1. GeTiO4 (Cmmm): PET-MAD-S 1.6 (machine-learned potential) unit cell volume 118.6 Å³, number of atoms in the cell 12, volume per atom 9.883 Å³
2. NbTl2Br6 (#12): MACE-MPA-0 (machine-learned potential) unit cell volume 632.5 Å³, number of formula units Z 2
3. ReLiSrBaO6 (#216): PBE unit cell volume (Z = 4) 526.5 Å³
4. HfLi2Br6 (#162): rVV10 unit cell volume 240.3 Å³, number of atoms in the cell 9
5. NbAuMnS4 (#23): HSE06+D3 unit cell volume (14 atoms) 316.7 Å³
6. Se (C2/m): MACE-MPA-0 (machine-learned potential) (remark: doubtful: it relaxed to a cell whose proportions differ from the given one's by over 8%) unit cell volume (6 atoms) 140.8 Å³
7. GdNaFr2Cl6 (#225): r2SCAN+rVV10 unit cell volume (Z = 4) 1242 Å³
8. La4PAsBiSb (#10): MACE-MPA-0 (machine-learned potential) unit cell volume (8 atoms) 256.5 Å³
9. NiPdGe (#129): r2SCAN unit cell volume 80.96 Å³, number of atoms in the cell 6
10. wurtzite zinc selenide: SevenNet-0 (machine-learned potential) unit cell volume 94.80 Å³, number of formula units Z 2
11. Ga3AlO6 (R3): SevenNet-l3i5 (machine-learned potential) unit cell volume (hexagonal axes) 291.4 Å³, number of atoms in the cell 30
12. CdPt5Sr4 (#12): PBEsol unit cell volume (20 atoms) 464.2 Å³, volume per atom 23.21 Å³